Simulation summary

At the HSE06 level, BaTi5O11 (space group P21/c) shows a volume of the conventional unit cell (68 atoms) of 801.7 Å³.